Calculated properties

We ran DFT-r2SCAN on SrPt₃Si₂ (space group #191) and found that its energy above hull is 67 meV/atom, its cohesive energy is 5.59 eV/atom, its states at Fermi level is 0.60 per eV per atom, its unenhanced Sommerfeld coefficient is 8.46 mJ/(mol K²), its density is 11.45 g/cm³ and its formation energy with spin-orbit coupling is -0.870 eV/atom.

We ran DFT-r2SCAN on Ca₂Pd₂P (space group #15) and found that its energy above hull is 105 meV/atom, its cohesive energy is 4.04 eV/atom, its states at Fermi level is 0.25 per eV per atom, its unenhanced Sommerfeld coefficient is 2.95 mJ/(mol K²) and its density is 5.43 g/cm³.

We ran DFT-r2SCAN on Pt₂SnSe₃ (space group #164) and found that its energy above hull is 121 meV/atom, its cohesive energy is 4.13 eV/atom, its states at Fermi level is 0.49 per eV per atom, its unenhanced Sommerfeld coefficient is 6.84 mJ/(mol K²), its density is 9.56 g/cm³ and its formation energy with spin-orbit coupling is -0.412 eV/atom.

When CaLaAu₄ (space group #44) is calculated with DFT-r2SCAN, the energy above hull is 0.0 meV/atom, the cohesive energy is 4.11 eV/atom, the states at Fermi level is 0.54 per eV per atom, the unenhanced Sommerfeld coefficient is 7.68 mJ/(mol K²), the density is 11.54 g/cm³ and the formation energy with spin-orbit coupling is -0.832 eV/atom.

We ran DFT-r2SCAN on Zr₅Fe₄Ag (space group #123) and found that its energy above hull is 111 meV/atom, its cohesive energy is 5.04 eV/atom, its states at Fermi level is 0.54 per eV per atom, its unenhanced Sommerfeld coefficient is 12.7 mJ/(mol K²) and its density is 7.66 g/cm³.

When Sr₂Ga₃Al₄Ge (space group #115) is calculated with DFT-r2SCAN, the energy above hull is 62 meV/atom, the cohesive energy is 3.42 eV/atom, the states at Fermi level is 0.21 per eV per atom, the unenhanced Sommerfeld coefficient is 4.9 mJ/(mol K²) and the density is 4.39 g/cm³.

We ran DFT-r2SCAN on YIrH₃ (space group #63) and found that its energy above hull is 0.0 meV/atom, its cohesive energy is 4.37 eV/atom, its states at Fermi level is 0.08 per eV per atom, its unenhanced Sommerfeld coefficient is 0.95 mJ/(mol K²), its density is 9.33 g/cm³ and its formation energy with spin-orbit coupling is -0.714 eV/atom.

We ran DFT-r2SCAN on Ba₂PdCu₃Ge₄ (space group #115) and found that its energy above hull is 76 meV/atom, its cohesive energy is 3.93 eV/atom, its states at Fermi level is 0.48 per eV per atom, its unenhanced Sommerfeld coefficient is 11.4 mJ/(mol K²) and its density is 7.01 g/cm³.

We ran DFT-r2SCAN on LaAuSn₂ (space group #71) and found that its energy above hull is 45 meV/atom, its cohesive energy is 4.14 eV/atom, its states at Fermi level is 0.37 per eV per atom, its unenhanced Sommerfeld coefficient is 3.52 mJ/(mol K²), its density is 9.03 g/cm³ and its formation energy with spin-orbit coupling is -0.684 eV/atom.

We ran DFT-r2SCAN on Mn2IrPt5 (space group Pbam) and found that its energy above hull is 41 meV/atom, its cohesive energy is 5.69 eV/atom, its states at Fermi level is 0.65 per eV per atom, its unenhanced Sommerfeld coefficient is 12.16 mJ/(mol K²), its density is 17.96 g/cm³ and its formation energy with spin-orbit coupling is -0.424 eV/atom.

We ran DFT-r2SCAN on YCo₆Si₄ (space group #187) and found that its energy above hull is 10 meV/atom, its cohesive energy is 5.16 eV/atom, its states at Fermi level is 0.47 per eV per atom, its unenhanced Sommerfeld coefficient is 12.1 mJ/(mol K²) and its density is 6.93 g/cm³.

When YMg5Ag (space group Cmcm) is calculated with DFT-r2SCAN, the energy above hull is 1 meV/atom, the cohesive energy is 2.36 eV/atom, the states at Fermi level is 0.40 per eV per atom, the unenhanced Sommerfeld coefficient is 6.58 mJ/(mol K²) and the density is 3.31 g/cm³.

We ran DFT-r2SCAN on SrLa₂Zn (space group #99) and found that its energy above hull is 82 meV/atom, its cohesive energy is 2.88 eV/atom, its states at Fermi level is 0.94 per eV per atom, its unenhanced Sommerfeld coefficient is 8.92 mJ/(mol K²) and its density is 5.08 g/cm³.

As measured, Hf5GaSb3 (P63/mcm) has a density of 12.398 g/cm³ (hexagonal, X-ray density). When Hf₅GaSb₃ (space group #193) is calculated with DFT-r2SCAN, the energy above hull is 0.0 meV/atom, the cohesive energy is 5.32 eV/atom, the states at Fermi level is 0.35 per eV per atom, the unenhanced Sommerfeld coefficient is 7.38 mJ/(mol K²), the density is 12 g/cm³ and the formation energy with spin-orbit coupling is -0.628 eV/atom.

When Hf₂CBi (space group #194) is calculated with DFT-r2SCAN, the energy above hull is 28 meV/atom, the cohesive energy is 6.32 eV/atom, the states at Fermi level is 0.41 per eV per atom, the unenhanced Sommerfeld coefficient is 3.84 mJ/(mol K²), the density is 13.23 g/cm³ and the formation energy with spin-orbit coupling is -0.647 eV/atom.

When CoMn2Te4 (space group C2/m) is calculated with DFT-r2SCAN, the energy above hull is 85 meV/atom, the cohesive energy is 3.23 eV/atom, the states at Fermi level is 0.37 per eV per atom, the unenhanced Sommerfeld coefficient is 6.09 mJ/(mol K²), the density is 6.83 g/cm³ and the formation energy with spin-orbit coupling is -0.329 eV/atom.

We ran DFT-r2SCAN on La₂Au₄InSn₃ (space group #115) and found that its energy above hull is 0.0 meV/atom, its cohesive energy is 4.07 eV/atom, its states at Fermi level is 0.35 per eV per atom, its unenhanced Sommerfeld coefficient is 8.2 mJ/(mol K²), its density is 10.5 g/cm³ and its formation energy with spin-orbit coupling is -0.710 eV/atom.

We ran DFT-r2SCAN on LaAgIn (space group #187) and found that its energy above hull is 21 meV/atom, its cohesive energy is 3.59 eV/atom, its states at Fermi level is 0.58 per eV per atom, its unenhanced Sommerfeld coefficient is 4.08 mJ/(mol K²) and its density is 7.53 g/cm³.

We ran DFT-r2SCAN on Pr2Ru3Ge5 (space group Ibam) and found that its energy above hull is 0.0 meV/atom, its states at Fermi level is 0.16 per eV per atom, its unenhanced Sommerfeld coefficient is 3.8 mJ/(mol K²) and its density is 8.58 g/cm³.

We ran DFT-r2SCAN on Zr₁₂In₃Al (space group #123) and found that its energy above hull is 1 meV/atom, its cohesive energy is 5.24 eV/atom, its states at Fermi level is 0.70 per eV per atom, its unenhanced Sommerfeld coefficient is 26.2 mJ/(mol K²) and its density is 6.94 g/cm³.

We ran DFT-r2SCAN on La₃Ag₄Sn₂Ge₂ (space group #71) and found that its energy above hull is 0.0 meV/atom, its cohesive energy is 4.07 eV/atom, its states at Fermi level is 0.25 per eV per atom, its unenhanced Sommerfeld coefficient is 6.5 mJ/(mol K²), its density is 7.83 g/cm³ and its formation energy with spin-orbit coupling is -0.656 eV/atom.

When ZnGa₂AlAs₄ (space group #121) is calculated with DFT-r2SCAN, the energy above hull is 64 meV/atom, the cohesive energy is 3.15 eV/atom, the states at Fermi level is 0.33 per eV per atom, the unenhanced Sommerfeld coefficient is 6.16 mJ/(mol K²) and the density is 4.87 g/cm³.

We ran DFT-r2SCAN on Cr₂Ga (space group #139) and found that its energy above hull is 13 meV/atom, its cohesive energy is 3.35 eV/atom, its states at Fermi level is 0.23 per eV per atom, its unenhanced Sommerfeld coefficient is 1.62 mJ/(mol K²) and its density is 7.09 g/cm³.

When TmNiIn (space group #189) is calculated with DFT-r2SCAN, the energy above hull is 6 meV/atom, the states at Fermi level is 0.80 per eV per atom, the unenhanced Sommerfeld coefficient is 5.67 mJ/(mol K²) and the density is 9.86 g/cm³.